Simulation summary

With LAK, we obtain for L12 FeNi3 (Pm-3m) a cell volume of 45.93 Å³, a number of atoms in the cell of 4 and a volume per atom of 11.48 Å³. Calculations on K2TiO3 (Cmcm) with r²SCAN yield a cell volume (24 atoms) of 379.9 Å³. Calculations on Ni3GeB (P63/mmc) with r²SCAN yield a cell volume (10 atoms) of 104.4 Å³. With SevenNet-l3i5 (machine-learned potential), we obtain for cubic perovskite VSrO3 a cell volume (Z = 1) of 59.58 Å³ and a volume per atom of 11.92 Å³.